- KPS2 [P-3m1]: HSE volume of the conventional unit cell (4 atoms) 84.41 Å³